Computed values

Cs3SbS4 (space group No. 62) | r2SCAN+rVV10 shifted to the HSE06 gap | refractive index in the long-wavelength limit: 1.97 | electronic part of the relative permittivity (ε_el): 3.87 | refractive index at 589 nm: 2.04 | static electronic birefringence: 0.014 | birefringence (λ = 589 nm): 0.019 | ν_d: 17